Simulation summary

Calculations on titanium nitride iodide in Pmmn (temperature: 300) with Boltzmann equation in PET-MAD, on a structure that the potential relaxed and DFT didn't yield a MLIP-BTE ⟨κ_lat⟩ at 300 K of 10.36 W/m-K, a MLIP-BTE lattice thermal conductivity κL in the best-conducting direction at 300 K of 15.14 W/m-K, a LTC in the most thermally resistive direction at 300 K from the phonon Boltzmann equation with MLIP force constants of 1.30 W/m-K, a lattice thermal conductivity anisotropy ratio κ_max/κ_min at 300 K (BTE, machine-learned potential) of 11.62, an average lattice thermal conductivity without isotope scattering at 300 K from the Boltzmann transport equation with a machine-learned interatomic potential of 10.39 W/m-K and a mean relative phonon linewidth at 300 K (BTE, machine-learning potential) of 1.90 %.

With Boltzmann equation in PET-MAD, on a structure that the potential relaxed and DFT didn't, we obtain for Ba1 O8 P2 Ti1 in C2/c (temperature: 300) a MLIP-BTE ⟨κ_lat⟩ at 300 K of 1.51 W/m-K, a MLIP-BTE lattice thermal conductivity κL in the best-conducting direction at 300 K of 2.44 W/m-K, a LTC in the most thermally resistive direction at 300 K from the phonon Boltzmann equation with MLIP force constants of 0.83 W/m-K, a lattice thermal conductivity anisotropy ratio κ_max/κ_min at 300 K (BTE, machine-learned potential) of 2.94, an average lattice thermal conductivity without isotope scattering at 300 K from the Boltzmann transport equation with a machine-learned interatomic potential of 1.52 W/m-K and a coherence fraction κC/κL at 300 K (MLIP, BTE) of 29.74 %.